r²SCAN+U+rVV10 predicts that WNaKCl6 (P-31c) has a calculated direct band gap of 1.71 eV and a calculated band gap in the presence of spin-orbit coupling of 1.57 eV.
HSE06 gives Pu3Cs2Se6 (C2/m) a calculated direct band gap of 0.85 eV.
r2SCAN predicts that Hg2AgAsO4 (Pbam) has a calculated direct band gap of 1.19 eV and a calculated band gap in the presence of spin-orbit coupling of 1.21 eV.
r²SCAN+rVV10 predicts that BiSr4PO (I4mm) has a calculated direct band gap of 1.43 eV and a calculated band gap in the presence of spin-orbit coupling of 1.00 eV.
HSE06 predicts that Ge2Si (P42/ncm) has a calculated direct band gap of 2.05 eV.
HSE06 gives C17H15BrO2S (P-1) a calculated direct band gap of 3.58 eV and a calculated band gap in the presence of spin-orbit coupling of 3.55 eV.
HSE06 predicts that ZnB2S4 (I-4) has a calculated direct band gap of 3.70 eV.
HSE06 gives Cd2ZrSnO6 (R3) a calculated direct band gap of 3.70 eV, a calculated band gap in the presence of spin-orbit coupling of 3.69 eV and a calculated Eg^dir (with SOC) of 3.69 eV.
r2SCAN gives delafossite ScAgO2 a calculated direct band gap of 3.26 eV.
HSE06 gives K2UI2Br4 (C2/m) a calculated direct band gap of 2.84 eV.
HSE06 predicts that AlBeNa3Si2O8 (P21212) has a calculated direct band gap of 6.22 eV and a calculated band gap in the presence of spin-orbit coupling of 6.22 eV.
HSE06 predicts that Fe2P2O7·2H2O (P21/c) has a calculated direct band gap of 4.08 eV.